PBE+D3(BJ) gives CdSnO2 [Pm] a conventional cell volume of 206.9 Å³ and a number of atoms in the cell of 12.
r2SCAN+rVV10 gives Cs2 O2 Pt1 [I4/mmm] a conventional cell volume of 268.6 Å³, a number of atoms in the cell of 10 and a volume per atom of 26.86 Å³.
r²SCAN gives Co2 Sn1 Th1 [Fm-3m] a cell volume (16 atoms) of 296.2 Å³.
SOGGA gives AuZnInSe3 [Cm] a cell volume of 301.8 Å³ and a number of formula units Z of 2.
r²SCAN gives Al8 Fe4 Y1 [I4/mmm] a volume of the conventional unit cell (26 atoms) of 379.9 Å³.
r2SCAN+D3(BJ) gives CCl3F3Ge [C2/m] a volume of the unit cell of 693.1 Å³ and a number of atoms in the cell of 32.
r2SCAN+SOC gives Sc2AlGaN4 [C2/m] a volume of the unit cell of 161.5 Å³ and a number of atoms in the cell of 16.
SCAN+rVV10 predicts that Cd2 Hg1 Mg1 Te4 [P-42m] has a unit-cell volume of 271.7 Å³ and a number of atoms in the cell of 8.
PBEsol gives InGaAl2Se6 [Pm] a unit cell volume of 258.3 Å³ and a number of atoms in the cell of 10.
OFR2 predicts that Hf1 Li4 Zn1 [F-43m] has a conventional cell volume of 377.6 Å³ and a number of atoms in the cell of 24.
PBEsol predicts that Cu1 Pt6 Zr1 [P4/mmm] has a volume of the unit cell (Z = 1) of 120.5 Å³ and a volume per atom of 15.06 Å³.
r²SCAN gives Sb2 Se3 Sn4 Te5 [P1] a unit cell volume of 454.8 Å³, a number of formula units Z of 1 and a volume per atom of 32.49 Å³.